Computed values

compound & space group & theory & result \\
\hline
orthorhombic La3NbO7 & Cmcm & r2SCAN+D3(BJ)-ATM & cell volume V 654.0 Å³; number of formula units Z 4; volume per atom 14.86 Å³ \\
orthorhombic Sm3Cu4Si4 & Immm & r²SCAN & cell volume V (22 atoms) 385.2 Å³ \\
MoPtCo & Cmmm & GGA-PBEsol & cell volume V 160.7 Å³; number of formula units Z 4 \\
monoclinic CaNb2N4 & P2/c & r2SCAN+rVV10 & cell volume V (Z = 2) 192.8 Å³ \\
tetragonal Ba2OTe & P4/nmm & r2SCAN-L & cell volume V 255.8 Å³; number of formula units Z 2 \\
orthorhombic Au9Li & Pmmm & optPBE-vdW & cell volume V (10 atoms) 178.9 Å³ \\
YTa2Si2C & P4/mmm & SevenNet-l3i5 (machine-learned potential) & cell volume V (Z = 1) 101.9 Å³ \\
PbCu2SiS4 & I-42m & r²SCAN & cell volume V 320.8 Å³; number of formula units Z 2 \\
tetragonal Na4SiO4 & P42/nmc & r²SCAN & cell volume V (18 atoms) 217.1 Å³ \\
trigonal Mg2SrO3 & P-3m1 & GGA-PBEsol & cell volume V (6 atoms) 70.07 Å³; volume per atom 11.68 Å³ \\
rhombohedral Ba2PtAl & R3m & r²SCAN & cell volume V (hexagonal axes, 12 atoms) 463.6 Å³ \\
trigonal TiHfCN & P3m1 & PET-OMat-S (machine-learned potential) & cell volume V 45.88 Å³; number of formula units Z 1 \\